We ran DFT (r2SCAN) on a dilute Sc impurity in Ta₂GaN (#194) and found that its heat of solution of Sc on Ta's site is -2.06 eV, its heat of solution of Sc on Ta's site at saturation is 0.52 eV and its change of volume by one atom of Sc on Ta's site is 1.6 Å³.